Crystal  Method  Remark  Work of separation [J/m²]
rock-salt NbN(100)/stannite-type Cu2CdGeTe4(001)  r2SCAN+rVV10  this method failed a lab check: work of separation  0.94